DFT results

| Crystal | Symmetry | System | Functional | Result |
|---|---|---|---|---|
| Ti5Na4O12 | No. 12 | - | r2SCAN | elastic constant C44 39.9 GPa; elastic constant C55 43.5 GPa; elastic constant C66 78.6 GPa; elastic constant C15 -6.8 GPa; elastic constant C25 -0.3 GPa; elastic constant C35 10.6 GPa |
| Rh3Zr2Mg | No. 123 | with the lattice vectors of MgTi2Rh3 | HSE06 | calculated energy band gap 0.00 eV |